r²SCAN+U and HSE06 predicts that PrMnGeO5 [No. 2] has a frequency of the strongest IR mode of 619 cm^-1, a highest infrared intensity among the vibrational modes of 1358 km/mol, a total integrated IR intensity of 6303 km/mol and a largest ωLO among the polar modes of 824 cm^-1.